Formula  Symmetry  Functional  Bulk elastic modulus [GPa]  measured
BaAl11  I4_1/amd  r²SCAN  70  -
ZnIn8  I4/mmm  r²SCAN  44  -
Cr4AgCdSe8  F-43m  PET-OMat-S (machine-learned potential)  64  -
PdCuIn  I4mm  r²SCAN  134  -
NiH3  Pm-3m  MACE-MPA-0 (machine-learned potential)  195  -
C6H4Cl2N2NiO  P2/c  r2SCAN+rVV10  26  -
C15 HfCo2  Fd-3m  r²SCAN  184  bulk modulus 167 GPa
RaPdO3  P6_3mc  PET-MAD-S 1.6 (machine-learned potential)  74  -
Cu2MnGeTe4  I-42m  r²SCAN  51  -
Zn4O3S  I-42m  r²SCAN  126  -
Tb2PdAg  Fm-3m  r²SCAN  85  -
C12H14CoN4O5Se2  P-1  r2SCAN+rVV10  20  -
Rh2AgCu3  P4/mmm  PET-OMat-S (machine-learned potential)  152  -
Sr2Pt4As2P  I-4m2  r²SCAN  117  -
Ti3AlCN  P-3m1  r²SCAN  177  Ti3AlCN (MAX 312, P63/mmc): bulk modulus 219 GPa (anvil cell compression)
Lu3Co2Al3  Cmcm  r²SCAN  82  -